Calculations on the lithium silver chloride Li₂AgCl (space group Cmcm) with DFT-PBEsol yield a unit cell volume (Z = 4) of 275.9 Å³.
With DFT-r2SCAN, we obtain for SrScIO6 (space group P312) a unit cell volume of 130.3 Å³ and a number of atoms in the cell of 9.